| Crystal | Space group | System | Functional | Remark | Result | experimental value |
|---|---|---|---|---|---|---|
| tetragonal LuRuC | P4_2/mmc | - | r2SCAN+rVV10 | - | density 10.39 g/cm³; decomposition energy ΔE_d (compound minus competing phases) 108 meV atom⁻¹; crystal binding energy relative to isolated atoms 6.66 eV atom⁻¹; density of states at the Fermi level 0.47 per eV per atom | - |
| hexagonal PbTe (lead telluride) | P6_3/mmc | - | r2SCAN+rVV10 | - | magnetic moment 0.00 μ_B/atom | - |
| HF·H2O | P3 | - | r2SCAN+rVV10 | - | polar well depth 17.3 meV atom⁻¹; energy barrier for polarization reversal 17.3 meV atom⁻¹ | - |
| hexagonal ordered Zr0.5Hf0.5NbN2 | P-6m2 | - | GGA-PBEsol | without LO-TO splitting | top zone-centre optical mode 653 cm⁻¹ | - |
| monoclinic ZrCu | Cm | - | r²SCAN | - | maximum local moment m_max 0.05 μB; magnetisation μ_0M 0.03 T; magnitude of the spin polarization at the Fermi level 11 %; ferromagnetic stabilization energy relative to the lowest competing magnetic order 0.0 meV per magnetic atom | - |
| GeIn | Pm-3m | - | GGA-PBE | - | ΔH_f 0.22 eV atom⁻¹ | - |
| orthorhombic CeBC3 | Amm2 | - | GGA-PBE | - | maximum local moment m_max 0.37 μB; magnetisation μ_0M 0.10 T; magnitude of the spin polarization at the Fermi level 52 %; ferromagnetic stabilization energy relative to the lowest competing magnetic order 2 meV per magnetic atom | - |
| B2 RhAl | Pm-3m | - | DFT-LDA | - | mean density of states in a window of roughly ±0.2 eV centred on E_F 0.258 states/eV per atom; average band velocity magnitude at E_F 5.852 10⁵ m/s; Voigt–Reuss–Hill shear modulus 103.5 GPa; E_Hill 269.5 GPa; elastic modulus C11 332.1 GPa; elastic modulus C12 173.4 GPa | - |
| hexagonal Ca2SiO4 (dicalcium silicate) | P6_3mc | - | HSE | - | calculated direct gap E_g^dir 4.82 eV | - |
| orthorhombic Mg2HfO4 | Imma | - | an optimally tuned hybrid (PBE-based, with a spin-orbit correction) | - | calculated smallest vertical gap minus fundamental gap at the optimally tuned hybrid level 0.01 eV | - |
| cubic LiAg7 | Fm-3m | +4.5% shear strain between [001] and [110] | GGA-PBEsol | doubtful: the k-mesh, or the interpolation on it, may be too coarse | mean density of states in a window of roughly ±0.2 eV centred on E_F 0.281 states/eV per atom | - |
| cubic ordered PbTe0.25Se0.75 | Pm-3m | - | GGA-PBEsol | - | Voigt–Reuss–Hill shear modulus 28.31 GPa; E_Hill 71.65 GPa; highest Gamma-point phonon wavenumber of the calculated cell 105.0 cm⁻¹; alloy formation enthalpy from the Fm-3m parent compounds PbSe and PbTe 26.55 meV atom⁻¹; Poisson's ratio from the Hill-averaged bulk and shear moduli 0.266; v_L (polycrystal) 3.265 km/s | - |
| tetragonal Rb2CuPdCl5 | P4/mmm | - | r²SCAN | - | conduction-band effective mass 0.54 m_0 | - |
| rhombohedral ordered PbI1.5Br0.5 | R3m | - | r2SCAN+rVV10 | - | cell volume per atom 40.1 Å^3/atom | - |
| cubic ordered In0.75Ga0.25P | P-43m | - | DFT-LDA | doubtful: it includes the strain energy of another functional's geometry | alloy formation enthalpy from the F-43m parent compounds InP and GaP 16.56 meV atom⁻¹ | - |
| hexagonal Ru2Co3Cu5 | P-6m2 | - | GGA-PBE | - | magnetic moment 0.38 μ_B/atom | - |
| orthorhombic Ba9Dy4Ga2O18 | Fmmm | - | HSE | - | ΔH_f -2.83 eV atom⁻¹ | - |
| monoclinic AgAuCl4 (silver tetrachloroaurate) | C2/c | - | r2SCAN, averaged at 300 K | - | average hole effective mass 3.34 m_0 | - |
| tetragonal Rh5Zn2Ga37 | P422 | wavelength: 633, thickness: 10 | r²SCAN | - | lowest principal plasma energy 3.01 eV; ratio of the second-largest to the largest principal plasma energy 1; optical reflectance for 633 nm light 70 %; localized surface plasmon resonance quality factor −ε_1/ε_2 at 633 nm 0.43; CIE L* 87; color coordinate a* 0.00 | - |
| KMgP | P4/nmm | - | GGA-PBEsol | - | calculated E_g^dir 1.790 eV | - |
| orthorhombic Ta3B8 | Fmmm | - | r²SCAN | - | density 9.93 g/cm³; crystal binding energy relative to isolated atoms 7.29 eV atom⁻¹; density of states at the Fermi level 0.17 per eV per atom | - |
| B2 IrAl | Pm-3m | at 2.5 GPa | GGA-PBE | without LO-TO splitting | top zone-centre optical mode 286 cm⁻¹ | - |
| diamond-cubic Ge | Fd-3m | - | GGA-PBEsol | without LO-TO splitting | top zone-centre optical mode 286 cm⁻¹ | highest zone-centre phonon = 301 cm⁻¹ (diamond type, Raman scattering) |
| Pd2AgH2 | I4/mmm | - | anisotropic Eliashberg theory in r2SCAN | - | r2SCAN superconducting critical temperature from the anisotropic Eliashberg equations 0.0 K | - |